Computed values

LaCu4 (I4/mmm); DFT (r2SCAN); resistivity times mean free path, ρλ (along c): 16.20 10⁻¹⁶ Ω m²
SrNi2Ge2 (I4/mmm); DFT-PBEsol; resistivity times mean free path, ρλ (along c): 12.74 10⁻¹⁶ Ω m²
Mg3CdCu2 (P4/mmm); DFT (r2SCAN); resistivity times mean free path, ρλ (along c): 9.291 10⁻¹⁶ Ω m²